Calculated properties

r²SCAN+U predicts that BaCuO2 [P3121, no. 152] has a computed EP at the smallest direct gap of 0.37 eV, a computed offset of the absorption edge above Eg of 0.19 eV, an optical birefringence at 589 nm of 0.095 and an index of refraction at 589 nm of 2.17. r2SCAN gives chalcopyrite CuAlTe2 (gap: HSE06, wavelength: 1550, thickness: 500) a computed EP at the smallest direct gap of 0.00 eV.